DFT results

r²SCAN gives orthorhombic Ba1 Li4 Zn1 (Cmmm) a formation enthalpy of 0.0 eV atom⁻¹. r²SCAN gives orthorhombic Au1 C2 Y4 (Cmcm) a partial DOS of Y 4d states at E$_{F}$ per eV and Y atom of 0.55, a partial DOS of Au 5d states at E$_{F}$ per eV and Au atom of 0.038 and a partial DOS of C 2p states at E$_{F}$ per eV and C atom of 0.18. HSE06+SOC gives electron transport in monoclinic ordered AgGaTe$_{0.5}$Se$_{1.5}$ (C2) a Seebeck coefficient S at room temperature and doping concentration 1e+18 cm⁻³ of -222 μV K⁻¹, a Seebeck coefficient S at room temperature and doping concentration 1e+19 cm⁻³ of -76 μV K⁻¹ and a Seebeck coefficient S at room temperature and doping concentration 1e+20 cm⁻³ of -21 μV K⁻¹. r²SCAN gives the 99Ru Mössbauer spectrum of tetragonal Ge1 Hf1 Rh1 Ru1 (I$\bar{4}$m2) an isomer shift (IS) at the Ru site relative to Ru metal of -0.48 mm/s, a quadrupolar coupling constant at the Ru nucleus of 0.26 mm/s, an electric field gradient (EFG) V$_{zz}$ at ruthenium nuclei of 3.31 ×10²¹ V/m² and a (V$_{xx}$ − V$_{yy}$)/V$_{zz}$ at the Ru site of 0.00. r²SCAN predicts that trigonal Bi1 In1 O6 W1 (P$\bar{3}$1c) has a theoretical min. direct gap (incl. SOC) of 1.83 eV. In experiments on HgTe (F-43m), the formation enthalpy is -32.2 kJ/mol (cubic, 298 K). HSE06+D3 gives cubic mercury telluride a formation enthalpy of -0.2 eV atom⁻¹. r2SCAN+rVV10 predicts that triclinic C$_{8}$H$_{12}$ClNO$_{6}$ (P$\bar{1}$) has an energy offset between the first and second valence bands of 0.00 eV. r²SCAN predicts that orthorhombic Ag2 Ge1 S2 Te1 (Cmc2$_{1}$) (+1.5% shear, axes [010] and [001]) has a wavenumber of the lowest-lying optical phonon at the Brillouin zone centre (negative if imaginary) of 24.77 cm⁻¹.